With r2SCAN+U, we obtain for CaMn2O4 [Pbcm] a net moment per formula unit of 0.00 μB. With r2SCAN+rVV10, we obtain for Sc4Bi3Te [Cmmm] a net moment per formula unit of 0.00 μB. Calculations on Cs3KAu4 [Im-3m] with r2SCAN+rVV10 yield a net moment per formula unit of 0.00 μB. Calculations on W4MnFeB4 [P4/m] with DFT (PBE) (remark: other calculations of this phase find no net moment) yield a net moment per formula unit of 3.82 μB. Calculations on KYbPo2 [P-3m1] with r2SCAN+rVV10 yield a net moment per formula unit of 0.00 μB. Calculations on CaSnP2 [I-42d] with r2SCAN meta-GGA yield a net moment per formula unit of 0.00 μB. Calculations on Cu2NiSiO4 [P2/m] with LAK (remark: other calculations of this phase find no net moment) yield a net moment per formula unit of 2.0 μB. Calculations on Co2CuAg4Al [P4mm] with BEEF-vdW (remark: another spin order may be lower) yield a net moment per formula unit of 1.68 μB. With r2SCAN+rVV10, we obtain for AgGa4 [P4/mmm] a net moment per formula unit of 0.00 μB. With r2SCAN meta-GGA, we obtain for La2MgPd3Be12 [P6/mmm] a net moment per formula unit of 0.00 μB. With r2SCAN meta-GGA, we obtain for InGaVO4 [Imma] a net moment per formula unit of 0.00 μB. Calculations on dicalcium cuprate (Ca2CuO3) [Immm] with AM05 yield a net moment per formula unit of 0.00 μB. Calculations on Cu2MnSbS4 [I-42m] with HSE06 hybrid DFT yield a net moment per formula unit of 4.01 μB. Calculations on Pd2CrSe4 [P4122] with r2SCAN meta-GGA yield a net moment per formula unit of 0.00 μB. Calculations on TlBOF2 [Pnma] with r2SCAN meta-GGA yield a net moment per formula unit of 0.00 μB. With r2SCAN meta-GGA, we obtain for CoTi3S6 [P-31c] (remark: the magnetic order is undecided) a net moment per formula unit of 0.00 μB. Calculations on Ba2NiAs2 [Ccce] with r2SCAN meta-GGA yield a net moment per formula unit of 0.00 μB. With WC, we obtain for Cs2UI6 [P-3m1] (remark: another spin order may be lower) a net moment per formula unit of 2.00 μB. Calculations on Fe4Rh [R-3m] with r2SCAN meta-GGA yield a net moment per formula unit of 12.24 μB. Calculations on CaOs2O6 [Pmc21] with r2SCAN meta-GGA yield a net moment per formula unit of 0.00 μB. Calculations on Cs3AgAuI5 [Pnma] with r2SCAN+rVV10 yield a net moment per formula unit of 0.00 μB. Calculations on AgAuICl [Cc] with HSEsol yield a net moment per formula unit of 0.00 μB. With B3LYP, we obtain for CuSiO3·H2O [R-3] (remark: in its own antiferromagnetic order) a net moment per formula unit of 0.00 μB. Calculations on Mn2CoB2 [P4/mbm] with r2SCAN meta-GGA yield a net moment per formula unit of 6.95 μB. With r2SCAN meta-GGA, we obtain for Cr8Rh [I4/mmm] a net moment per formula unit of 0.00 μB. With r2SCAN+rVV10, we obtain for Cu2Bi4Te [R-3m] a net moment per formula unit of 0.00 μB. Calculations on Lu3Os [Pnma] with r2SCAN meta-GGA yield a net moment per formula unit of 0.00 μB. With r2SCAN meta-GGA, we obtain for CeRu2Al2 [P-3m1] a net moment per formula unit of 0.00 μB. With r2SCAN meta-GGA, we obtain for HfRe [Fd-3m] a net moment per formula unit of 0.00 μB. Calculations on VAlO3 [R32] with AM05 (remark: other calculations of this phase find no net moment) yield a net moment per formula unit of 2.00 μB. Calculations on SrInFeF6 [P3m1] with r2SCAN+rVV10 (remark: another spin order may be lower) yield a net moment per formula unit of 5.00 μB. Calculations on Ni2GaSi3 [C2221] with r2SCAN meta-GGA yield a net moment per formula unit of 0.00 μB.